{"compound": "Co3 Hf2 Zn1", "space_group": "R-3m, no. 166", "method": "r2SCAN meta-GGA", "ΔH_f [eV/atom]": -0.24}
{"compound": "In4BP5", "space_group": "R3m", "method": "r2SCAN meta-GGA", "ΔH_f [eV/atom]": -0.12}
{"compound": "Ru1 Si1 Sn1 Y2", "space_group": "C2/m, no. 12", "method": "r2SCAN meta-GGA", "ΔH_f [eV/atom]": -0.87}
{"compound": "Hf4 Ir5 Zn1", "space_group": "P4/mmm, no. 123", "method": "r2SCAN meta-GGA", "ΔH_f [eV/atom]": -0.89}
{"compound": "CsLiZnS2", "space_group": "C2/c", "method": "HSE06 hybrid DFT", "ΔH_f [eV/atom]": -1.20}
{"compound": "B3 Ba1 P5", "space_group": "P-42₁m, no. 113", "method": "DFT (PBEsol)", "ΔH_f [eV/atom]": -0.43}
{"compound": "Sr3Al2O5Cl2", "space_group": "P212121", "method": "r2SCAN meta-GGA", "ΔH_f [eV/atom]": -3.21}
{"compound": "C4 N1 Zr5", "space_group": "R-3m, no. 166", "method": "r2SCAN meta-GGA", "ΔH_f [eV/atom]": -1.22}
{"compound": "In1 N2 Sc1", "space_group": "Fd-3m, no. 227", "method": "r2SCAN meta-GGA", "ΔH_f [eV/atom]": -1.02}
{"compound": "Cu2 In1 Sn1", "space_group": "Pmmn, no. 59", "system": "initial space group P21/m", "method": "DFT (PBEsol)", "ΔH_f [eV/atom]": -0.02}
{"compound": "Al5 Mo1", "space_group": "P6₃22, no. 182", "method": "BLYP", "ΔH_f [eV/atom]": -0.24}
{"compound": "Ag1 Cs1 S1", "space_group": "P4/nmm, no. 129", "method": "rev-vdW-DF2", "ΔH_f [eV/atom]": -0.67}